Computed values

1. trigonal YScO3 in P3m1: PW91 unit cell volume (Z = 1) 62.26 Å³
2. rhombohedral yttrium oxide chloride: rev-vdW-DF2 unit cell volume (hexagonal axes, Z = 6) 346.3 Å³
3. monoclinic Sn3GaCuMgAs6 in P2_1: r2SCAN+rVV10 unit cell volume (24 atoms) 614.2 Å³
4. orthorhombic Sn2Ge8SeS5Te4 in Amm2: r²SCAN unit cell volume (40 atoms) 990.6 Å³
5. tetragonal AlPtTa in I4mm: WC unit cell volume (Z = 2) 92.42 Å³
6. SrTe3 in P-421m: B1WC unit cell volume 252.7 Å³, number of atoms in the cell 8
7. orthorhombic SnS2 (stannic sulfide) in Pbca: r²SCAN unit cell volume 526.0 Å³, number of formula units Z 8, volume per atom 21.92 Å³
8. hexagonal InZnTi4N2 in P-6m2: MACE-MPA-0 (machine-learned potential) unit cell volume 112.0 Å³, number of atoms in the cell 8
9. monoclinic dibarium titanate: MS2 unit cell volume (Z = 4) 495.0 Å³, volume per atom 17.68 Å³
10. Dy2MgTiO6 in P21/c: r²SCAN unit cell volume 224.6 Å³, number of formula units Z 2
11. hexagonal ZnCsSb in P6_3/mmc: LDA unit cell volume (Z = 2) 201.1 Å³
12. orthorhombic TaSn2FeO8 in Immm: PBEsol (remark: not the ground state) unit cell volume (48 atoms) 559.9 Å³
13. MgHf2O5 in Cmcm: PET-OMat-S (machine-learned potential) unit cell volume (32 atoms) 430.7 Å³, volume per atom 13.46 Å³
14. triclinic Co2Rb5F12 in P-1: r2SCAN+U unit cell volume (19 atoms) 342.0 Å³
15. monoclinic Li10PNCl4 in Pm: MACE-MPA-0 (machine-learned potential) unit cell volume (Z = 1) 260.4 Å³
16. tetragonal RuAl2 in P4/mmm: PBEsol unit cell volume 82.94 Å³, number of atoms in the cell 6, volume per atom 13.82 Å³
17. monoclinic GeO2 (germanium(IV) oxide) in C2/c: PBEsol unit cell volume 376.9 Å³, number of atoms in the cell 24, volume per atom 15.70 Å³
18. Ba2YV3O8 in Pmmm: r2SCAN+U unit cell volume (Z = 1) 182.7 Å³
19. tetragonal GaRu2Y3 in P4/mmm: r²SCAN unit cell volume (Z = 1) 124.1 Å³, volume per atom 20.68 Å³
20. orthorhombic CdAu2SiSe4 in Pmn2_1: r²SCAN unit cell volume 412.4 Å³, number of formula units Z 2
21. tetragonal W8SrBa7O32 in I-4: B3LYP unit cell volume 1657 Å³, number of atoms in the cell 96
22. orthorhombic SnO (tin(II) oxide) in Pmn2_1: PBEsol+D3(BJ) (remark: doubtful: it relaxed to a cell whose proportions differ from the given one's by over 8%) unit cell volume 65.23 Å³, number of formula units Z 2, volume per atom 16.31 Å³
23. rhombohedral CuRuLa2I in R3m: r²SCAN unit cell volume (hexagonal axes, 15 atoms) 419.1 Å³, volume per atom 27.94 Å³
24. monoclinic Al4In2AsP3Sb2 in C2: HSE06 unit cell volume 605.0 Å³, number of formula units Z 2